First-principles data

crystal & symmetry & system & theory & remark & result \\
\hline
tetragonal Ba₃Zn₂ & P4/mmm, tetragonal & - & r2SCAN & - & plasma frequency 3.16 eV; rms Fermi velocity 4.28 ×10⁵ m/s; resistivity times mean free path 22.5 ×10⁻¹⁶ Ω m²; lowest plasma frequency 1.89 eV; highest plasma frequency 3.63 eV; resistivity times mean free path along best axis 17.1 ×10⁻¹⁶ Ω m² \\
Mn3Ru4Al & Pmmm & - & r2SCAN & - & plasma frequency 4.05 eV; rms Fermi velocity 3.84 ×10⁵ m/s; resistivity times mean free path 12.6 ×10⁻¹⁶ Ω m²; lowest plasma frequency 3.18 eV; highest plasma frequency 4.95 eV; resistivity times mean free path along best axis 9.27 ×10⁻¹⁶ Ω m² \\
triclinic Sc₇Ti₄N₁₂ (2-12) & P-1, triclinic & - & r2SCAN & - & surface energy 1.28 J/m2 \\
trigonal BaAc₂SbTe₂ & P-3m1, trigonal & - & r2SCAN+rVV10 & - & formation energy -1.83 eV/atom \\
LiTlZrSe3 & P21/m & - & r2SCAN+rVV10 & - & field gradient Vzz (Zr) -2.98 ×10²¹ V/m²; field gradient's asymmetry (Zr) 0.19; quadrupole coupling size (Zr) 12.7 MHz; highest NQR line (Zr) 3.78 MHz \\
Li2CdFeCl6 & P1 & - & r2SCAN+U shifted to the HSE06 gap & - & refractive index at 589 nm (perpendicular to the ac plane) 1.86; refractive index at 589 nm (at 47° from c) 1.86; refractive index at 589 nm (at 20° from a) 1.87 \\
rhombohedral RbHg₂UI₆ & R-3, rhombohedral & - & r2SCAN+U & - & mean Bader basin volume (Rb) 30.9 Å³; mean Bader basin volume (Hg) 47.5 Å³; mean Bader basin volume (U) 20.7 Å³; mean Bader basin volume (I) 51.4 Å³ \\
monoclinic PaSBr₃ & C2/m, monoclinic & - & r2SCAN+rVV10 & - & electrons per atom (filled shells, Pa 6d) 2.6; electrons per atom (filled shells, Pa 5f) 1.7; band centre from the valence band top (filled shells, Pa 5f) -1.19 eV; electrons per atom (filled shells, S 3p) 4.2; band centre from the valence band top (filled shells, S 3p) -1.33 eV; electrons per atom (filled shells, Br 4p) 5.1 \\
trigonal Cs₃HgCd₂Br₉ & P-3m1, trigonal & - & r2SCAN+rVV10 & - & field gradient Vzz (Cd) 0.082 ×10²¹ V/m²; field gradient's asymmetry (Cd) 0.00 \\
Zr2CuGa2 & P4/mbm & - & r2SCAN & - & reflectance (450 nm) 49 %; reflectance (550 nm) 50 %; reflectance (633 nm) 54 %; reflectance (650 nm) 54 % \\
monoclinic Fe₂OF₂ & C2/c, monoclinic & - & r2SCAN+U & - & nearest neighbours (Fe–O) 1.94 Å; nearest neighbours (Fe–F) 2.06 Å \\
ZrSe3 & - & Sb substituting for Se (3-fold site) in a sheet, 4.17% Sb & PBEsol & doubtful: the cells may differ in a second way, such as a distortion that only some of them made, so their differences needn't come from the stated change & density of states within about 0.4 eV of the Fermi level 0.179 states/eV per atom \\